First-principles data

According to r2SCAN+D3(BJ), Si2MoWO10 (P-1) has a volume of the conventional unit cell of 172.0 Å³, a number of formula units Z of 1 and a volume per atom of 12.28 Å³.
According to DFT-PBEsol, CdAu3 (Pm-3m) has a unit cell volume of 69.95 Å³, a number of formula units Z of 1 and a volume per atom of 17.49 Å³.
At the SevenNet-l3i5 (machine-learned potential) level, SrBiO₂Br (Cmcm) shows a unit-cell volume (20 atoms) of 443.8 Å³.
At the DFT-PBE level, Cd2CuO3 (Immm) shows a unit-cell volume of 152.9 Å³ and a number of formula units Z of 2.
At the optPBE-vdW level, Mg₅C (R3̄m) shows a unit cell volume (hexagonal axes) of 365.1 Å³ and a number of atoms in the cell of 18.
At the DFT-r2SCAN level, W₂Si₃Ge (Amm2) shows a cell volume V (12 atoms) of 166.0 Å³.
According to DFT-r2SCAN, Li2Nb3O3 (Cm) has a cell volume (Z = 20) of 1826 Å³.
At the DFT-r2SCAN level, NiPt₂Au (R3̄m) shows a unit cell volume (hexagonal axes, 12 atoms) of 179.9 Å³ and a volume per atom of 14.99 Å³.
According to r2SCAN+rVV10, Hg₂GeS₄ (I4̄) has a unit cell volume of 326.1 Å³ and a number of atoms in the cell of 14.
At the DFT-r2SCAN level, HfZr₂NbO₈ (I4/mmm) shows a cell volume of 257.6 Å³ and a number of formula units Z of 2.
According to DFT-r2SCAN, Tl₂RhF₆ (P3̄m1) has a cell volume V of 144.7 Å³ and a number of formula units Z of 1.
According to HSE12s, In₂Ga₂PSb₃ (R3̄m) has a volume of the conventional unit cell (hexagonal axes) of 573.4 Å³ and a number of formula units Z of 3.
At the DFT-r2SCAN level, LiTaO₂ (P6₃/mmc) shows a unit cell volume of 75.85 Å³ and a number of atoms in the cell of 8.
According to r2SCAN+rVV10, Nb₃Cl₇ (Cmce) has a cell volume V of 1822 Å³ and a number of formula units Z of 8.
According to PET-OMAD-S (machine-learned potential), Sn₃GeSi₃ (Cm) has a cell volume of 727.4 Å³, a number of formula units Z of 4 and a volume per atom of 25.98 Å³.
According to DFT-HSE06, CrPb4 (Im-3m) (remark: not the ground state) has a unit cell volume of 302.0 Å³ and a number of atoms in the cell of 10.
At the DFT-PBEsol level, CaAgYZn (P4mm) shows a volume of the unit cell of 92.52 Å³, a number of atoms in the cell of 4 and a volume per atom of 23.13 Å³.
According to DFT-r2SCAN, YZn₆Ga₆ (Immm) has a volume of the unit cell (26 atoms) of 432.6 Å³.
According to DFT-r2SCAN, CsCl-type RhIn (Pm3̄m) has a cell volume V (2 atoms) of 32.90 Å³.
According to DFT-PBEsol, Mn3Fe5 (Pmm2) (remark: doubtful) has a volume of the conventional unit cell (8 atoms) of 80.16 Å³.
At the DFT-PBEsol level, InAlSe₂ (P1̄) shows a volume of the conventional unit cell (8 atoms) of 206.9 Å³.
According to DFT-PBEsol, Fe₄Co₄PtNi (Amm2) has a volume of the conventional unit cell of 224.8 Å³ and a number of atoms in the cell of 20.
At the DFT-PBEsol level, Co5GaC2 (Immm) shows a volume of the unit cell (Z = 2) of 149.4 Å³.
At the r2SCAN+SOC level, WPd₃ (I4/mmm) shows a cell volume (Z = 2) of 118.2 Å³.
According to DFT-r2SCAN, manganese aluminum boride MAB phase has a volume of the conventional unit cell (10 atoms) of 89.09 Å³.
According to rev-vdW-DF2, Bi₂Ga₂S₃Te₃ (R3m) has a unit cell volume (hexagonal axes, 30 atoms) of 789.4 Å³.
According to DFT-r2SCAN, AgMg₈Cd₇Te₁₆ (P4̄) has a unit cell volume (Z = 1) of 1097 Å³ and a volume per atom of 34.29 Å³.
According to DFT-PBEsol, Ta₂CuGa₃ (P6₃/mmc) has a conventional cell volume of 173.5 Å³ and a number of formula units Z of 2.
At the PET-OMat-S (machine-learned potential) level, NiB4 (R-3m) shows a cell volume V (hexagonal axes, Z = 3) of 109.4 Å³.
At the SevenNet-l3i5 (machine-learned potential) level, LaAu₂O₄ (I4₁/a) shows a unit-cell volume of 404.3 Å³, a number of atoms in the cell of 28 and a volume per atom of 14.44 Å³.
According to DFT-r2SCAN, Pb₃SnS₄ (R3m) has a unit cell volume (hexagonal axes, Z = 3) of 638.9 Å³.
At the r2SCAN+rVV10 level, Cs₃Li₂NpBr₉ (P3̄m1) shows a volume of the unit cell of 498.6 Å³ and a number of formula units Z of 1.